Simulation summary

Sn₈Sr (I4/mmm, tetragonal); DFT (r2SCAN); mean Bader effective charge Q_B of Sr: 1.36 e; mean Bader effective charge Q_B of Sn: -0.17 e
cubic SnO₂ (Pa3̄, cubic); DFT (r2SCAN); formation energy per atom: -1.77 eV per atom; vs expt.: SnO2 (rutile, P42/mnm): formation enthalpy = -138.8 kcal/mol
ZnBi₂B₂O₇ (Pba2, orthorhombic); r²SCAN+rVV10; C33: 186 GPa; C44: 60.8 GPa; C66: 48.5 GPa
Pt₆FeV (P4/mmm, tetragonal); DFT (r2SCAN) (remark: metallic, and in good metals electrons carry most of the heat); ratio of bulk to shear moduli (K/G): 2.41; longitudinal sound velocity v_L: 4.67 km s⁻¹; transverse speed of sound: 2.41 km s⁻¹; Debye sound velocity v_D: 2.70 km s⁻¹; θ_Debye: 328 K; glass limit of κ_lat: 0.88 W m-1 K-1